Calculated properties

crystal, space group, system, method, remark, result
Sc2Mo3O12, Pbcn, "F on O's site, site 8d at 0.17 0.36 0.2", r²SCAN with HSE06 band edges, further charges may be stable, number of unpaired spins in charge state +1 0.00; number of unpaired spins in charge state 0 1
TiSe2/monolayer PdSe2, -, -, r²SCAN+rVV10 with HSE06 band edges, "this method failed a lab check: a barrier's change between two contacts, against spectra", electron barrier height 1.59 eV; hole barrier height 0.652 eV
MgPt3Cu2, Cmmm, -, r²SCAN, -, interband ε2 at 3 eV 13; interband ε2 at 5 eV 5.6
Sc3BiTe2 (110), I4/mmm, film thickness 8.8 Å, r²SCAN, -, average nearest-neighbor distance 2.869 angstrom; slab thickness between the outermost nuclei 6.479 angstrom; shortest nearest-neighbor distance 2.749 angstrom
SrZnGaGe2, I-4m2, -, r²SCAN, -, G 25.5 GPa; Young's modulus E 66.7 GPa; ν 0.31; calculated density 5.75 g/cm^3; bulk modulus of elasticity 58.4 GPa; universal anisotropy factor AU 0.54
Nb2AuN, Cmcm, -, r²SCAN, -, partial DOS of Nb 4d states at EF per eV and Nb atom 0.80; partial DOS of Au 5d states at EF per eV and Au atom 0.13; partial DOS of N 2p states at EF per eV and N atom 0.12
HgZnTe2, Cm, -, r²SCAN+rVV10, -, maximum phonon frequency 193 cm-1; highest long-wavelength LO phonon frequency ωLO 193 cm-1; phonon band centre 105 cm-1; θD (from mean phonon frequency) 202 K; largest gap in the phonon spectrum 15 cm-1; E_ZPE 19.6 meV/atom
Mg2HgSe3, Cc, conduction electrons, r²SCAN+SOC, -, maximum S²σ/τ at 300 K 1.7 ×10¹⁰ W/(m K² s); maximum S²σ/τ at 600 K 4.6 ×10¹⁰ W/(m K² s); maximum S²σ/τ at 900 K 8.2 ×10¹⁰ W/(m K² s)
HfNiP, P63/mmc, -, r²SCAN, -, plasma frequency ωp 4.31 eV; rms electron group velocity at EF 4.57 ×10⁵ m/s; ρ0 × λ 12.9 ×10⁻¹⁶ Ω m²; minimum plasma frequency 4.16 eV; maximum Drude plasma frequency 4.60 eV; resistivity scaling figure of merit ρλ for the best axis 12.5 ×10⁻¹⁶ Ω m²
LaScSe3, Pnma, 600 K, r²SCAN+rVV10, -, frequency at 50% cumulative lattice thermal conductivity for 100 nm grains 60 cm-1; frequency at 90% cumulative lattice thermal conductivity for 100 nm grains 159 cm-1
AgInSnS4, Imma, electrons, r²SCAN+SOC, "The undoped crystal's own electrons and holes change the coefficient by 10 μV/K or more up to 10¹⁸ per cm³ at 900 K, and the second set's often at heavier doping and lower temperature too. Those values hang on the gap, and on giving electrons and holes the same relaxation time. r2SCAN usually makes a gap too narrow. HSE06 gives these bands a gap of 1.45 eV", (S²σ/τ)_max at T = 300 K subject to abs(S) ≥ 100 μV/K 1.6 ×10¹⁰ W/(m K² s); (S²σ/τ)_max at T = 600 K subject to abs(S) ≥ 100 μV/K 6.4 ×10¹⁰ W/(m K² s); (S²σ/τ)_max at T = 900 K subject to abs(S) ≥ 100 μV/K 21 ×10¹⁰ W/(m K² s)
Nb3Sb on amorphous HfO2, -, -, r²SCAN, a learned potential made the glass, vacuum work function of the electrode cleaved from the insulator 3.891 eV; work of separation W_sep without relaxation 1.226 J/m^2
CrH2, I4/mmm, -, PBEsol+DMFT at 600 K with a fixed double counting, -, "minimum of the magnetic-ion character at the VBM and at the CBM (DMFT, 0 if gapless or if the gap is set by a wide band) 0.00 %"
LaAg3Al2 (11-21), P6/mmm, "top layer half a layer of Ag, then LaAg2Al2", r²SCAN, -, vertical relaxation of surface silver (negative towards the centre of the slab) -0.52 angstrom
RuSb, Pnma, -, r²SCAN, -, elastic tensor component C11 274 GPa; elastic tensor component C12 159 GPa; elastic tensor component C13 118 GPa; elastic tensor component C22 176 GPa; elastic tensor component C23 124 GPa; elastic tensor component C33 207 GPa
KIn2TiCl6, P-1, -, r²SCAN+U+rVV10, -, net magnetization 0.1 μ_B/atom
Mg4Pt7Ge6, Im-3m, -, r²SCAN, -, interband ε2 at 0.5 eV 48; interband ε2 at 0.75 eV 35; interband ε2 at 1 eV 33; interband ε2 at 1.25 eV 29; interband ε2 at 1.5 eV 27; interband ε2 at 2 eV 24
YScPd4Sn2, R-3m, -, r²SCAN, -, interband ε2 at 3 eV 8.9; interband ε2 at 5 eV 12
La2PdPt4Ge3, P-4m2, -, r²SCAN, -, lightness in the CIE L*a*b* color space 75; redness (a*) -1; b* 6; CIELAB chroma 6
CaAgZnAl, F-43m, -, r²SCAN, -, free-carrier plasma energy without interband screening 5.73 eV; first (lowest) plasmon energy 12.72 eV; plasmonic figure of merit −ε′/ε″ at 633 nm 1.3; αs (opaque sample) 30 %; luminous transmittance of a 10 nm thick film 27 %; mean interband ε″ (800–2500 nm) 27
HfZr4Zn5, P4/mmm, uniaxial [100] strain of +1.6%, HSEsol+SOC, -, electronic density of states near the Fermi level (within about 0.2 eV) 0.188 states/eV per atom
Ce2GeCl2, P-3m1, -, r²SCAN+rVV10, -, first-neighbor distance r(Ce–Cl) 2.92 angstrom; first-neighbor distance r(Ce–Ge) 3.03 angstrom
Sb2TeO6, Aea2, -, SCAN, -, directionally averaged hole effective mass (harmonic mean) 1.172 m₀
NbPd14Au, P4/mmm, -, r²SCAN, -, average Nb Bader charge 1.59 e; average Pd Bader charge -0.10 e; average Au Bader charge -0.15 e
MgHg2STe2, P1, -, optPBE-vdW, doubtful: the gap is so narrow that the bands may be crossed or inverted, calculated band gap Eg 0.1 eV
TiNbSb, I4mm, -, GGA-PBEsol, -, C13 92.76 GPa; C33 311.4 GPa; C44 82.00 GPa; Voigt-Reuss-Hill Poisson ratio ν_VRH 0.268; longitudinal wave velocity of the polycrystalline aggregate 5.714 km s⁻¹; polycrystalline transverse sound velocity 3.218 km s⁻¹
Cd4Zn2Se2Te3S, P1, "(100)-plane biaxial strain: +2%, cell clamped out of plane", GGA-PBEsol, -, calculated band gap Eg 0.6 eV
PdSbAs2, C2/m, -, r²SCAN, -, hyperbolic spectral bandwidth Δ(ħω) 0.00 eV; mean interband ε″ (800–2500 nm) 34
BaAuSn2, Cmcm, -, r²SCAN, -, electron occupation of the 5p subshell per tin atom 3.1; DOS-weighted average of E − EF over occupied Sn 5p states -2.62 eV
MnAl, Pnma, -, r²SCAN, -, calculated band gap Eg 0.0 eV
Y4Bi3, I-43d, -, r²SCAN+rVV10, -, logarithmic volume derivative of the magnetic moment 0.62; bulk modulus of elasticity 63.2 GPa
Cs4BaSr3Bi4, I-42m, ε_biax = -1.6% in the (001) plane, TASK, -, calculated minimum vertical band gap 2.578 eV